Computed values

Calculations on ZrO(OH)<sub>2</sub>·6H<sub>2</sub>O [P2/m, No. 10] with r2SCAN+rVV10 yield a net magnetic moment μ of 0.00 μB/atom.
Calculations on UO<sub>2</sub>Cl<sub>2</sub>·H<sub>2</sub>O [P2<sub>1</sub>/m, No. 11] with r2SCAN+rVV10 yield a net magnetic moment μ of 0.00 μB/atom.
Calculations on Ca3Ni4Ga4 [I-43m] with r²SCAN yield a net magnetic moment μ of 0.00 μB/atom.
With HSE06+D3, we obtain for Ga(NH3)H3 [R3m] a net magnetic moment μ of 0.00 μB/atom.